Computed values

crystal	space group	functional	bulk modulus [GPa]
CuMnIn4S8	R3m	r2SCAN	76